Computed values

r2SCAN meta-GGA gives tetragonal YZn$_{4}$ [I4/mmm, No. 139] a formation energy per atom of -0.28 eV per atom.
r2SCAN meta-GGA gives triclinic Pt$_{2}$Au$_{13}$ [P$\bar{1}$, No. 2] a bandgap calculated with spin–orbit coupling (SOC) of 0.00 eV.
r2SCAN meta-GGA predicts that trigonal PbUHfO$_{6}$ [P$\bar{3}$1c, No. 163] has a Hf–O nearest-neighbor distance of 2.09 Å, a U–O nearest-neighbor distance of 2.09 Å and a Pb–O nearest-neighbor distance of 2.59 Å.
r2SCAN+rVV10 shifted to the HSE06 gap gives orthorhombic K$_{3}$OCl [Pnma, No. 62] a theoretical energy difference ΔE (absorption onset minus band gap) of 0.05 eV, a direct optical absorption onset E$_{onset}$ at 10 μm⁻¹ of 5.06 eV, a 589 nm absorption coefficient due to k-conserving transitions of 0.00 per μm and an ideal PCE at 0.5 μm absorber thickness (direct transitions only) of 12.5 %.
rVV10 gives a freestanding sheet of triclinic AgBSe$_{2}$ [P$\bar{1}$, No. 2] (2 monolayers) a cleavage energy of 0.29 J m-2.
DFT (PBEsol) predicts that a (001) surface slab of Ru$_{2}$Co$_{3}$ (~13 Å thick ({110} of the parent cubic lattice), outermost Ru replaced by Cu) has a DOS within ~0.2 eV of E$_{F}$ of 1.242 states/eV per atom, a spin polarisation in the vicinity of the Fermi level of -48.00 % and a highest spin magnetic moment among all atomic sites of 1.704 Bohr magnetons.
r2SCAN meta-GGA predicts that WIn2BiO8 [Cmmm] has a lowest zone-center optical phonon frequency (negative if imaginary) of 43.21 cm⁻¹.
r2SCAN meta-GGA gives cubic CoAlSi [F$\bar{4}$3m, No. 216] a Co 3d PDOS per atom integrated over occupied states of 8.1, a centre of gravity of the occupied Co 3d states with respect to the Fermi energy of -1.81 eV, an Al 3p PDOS per atom integrated over occupied states of 2.0, a centre of gravity of the occupied Al 3p states with respect to the Fermi energy of -4.47 eV, a Si 3p PDOS per atom integrated over occupied states of 2.8 and a centre of gravity of the occupied Si 3p states with respect to the Fermi energy of -3.91 eV.